At the r²SCAN level, La2RhPd3Al4 in P-4m2, #115 shows a real part of the dielectric function at 633 nm of -6.1 and an imaginary part of the dielectric function at 633 nm of 15.